Simulation summary

| Formula | Symmetry | Case | Theory | Remark | Linear specific heat coefficient γ [mJ/(mol K²)] | observed |
|---|---|---|---|---|---|---|
| Rh3As2 | P-3m1 | - | PBEsol+DMFT | - | 20.670 | - |
| DyNi4Sn | Cmmm | - | PBEsol+DMFT | - | 15.576 | - |
| LaRh2Si2 | Fmmm | - | PBEsol+DMFT | - | 7.245 | - |
| Ni9Ga3BC2 | P-3m1 | - | PBEsol+DMFT | - | 18.66 | - |
| Mn3Ge | P63/mmc | at 16 GPa | PBEsol+DMFT | - | 52.40 | Mn3Ge (phase not stated) at ambient pressure: Sommerfeld coefficient 22.48 mJ/(mol K²) (single crystal, fit over 2-15 K, low-temperature specific heat) |
| TiCo5 | Cmmm | - | PBEsol+DMFT | - | 59.916 | - |
| TiCuZn | P4mm | on the lattice of TiRhZn | PBEsol+DMFT | - | 11.373 | - |
| ScHfRhZn | P4mm | - | PBEsol+DMFT | - | 7.360 | - |
| Ti4GaSi | I422 | - | PBEsol+DMFT | - | 14.598 | - |
| NbNi6Ge6 | P6/mmm | - | PBEsol+DMFT | - | 22.97 | - |
| Ru2SiGe3 | P3m1 | - | PBEsol+DMFT | - | 8.382 | - |
| CoN | F-43m | - | PBEsol+DMFT | - | 5.106 | - |
| Ba2RhAgN | P4/mmm | - | PBEsol+DMFT | - | 4.420 | - |
| HfTiZr2O2 | Pm | - | PBEsol+DMFT | - | 4.596 | - |
| FeNiSe4 | P21/c | - | PBEsol+DMFT | - | 18.618 | - |
| CoNi2Pd | P4/mmm | -1% biaxial strain in the (001) plane | PBEsol+DMFT | - | 98.76 | - |
| C15 ZrCo2 | Fd-3m | - | PBEsol+DMFT | - | 13.233 | - |
| Sc3CoRh2Pt6 | C2/m | -1.2% biaxial strain in the (001) plane | PBEsol+DMFT | - | 64.72 | - |
| Ti2PSn | P63/mmc | - | PBEsol+DMFT | - | 12.216 | - |
| Rh3Co4 | R-3m | (11-20) face, 3.9 Å film | PBEsol+DMFT | - | 180.39 | - |
| RuNiPt4 | Amm2 | - | PBEsol+DMFT | - | 32.850 | - |
| TiFe2Ga | Fm-3m | +0.75% biaxial strain in the (001) plane | PBEsol+DMFT | - | 25.092 | - |
| FeCo3Ni3 | R3m | - | PBEsol+DMFT | - | 107.73 | - |
| Rh8Co | I4/mmm | - | PBEsol+DMFT | not the ground state | 43.614 | - |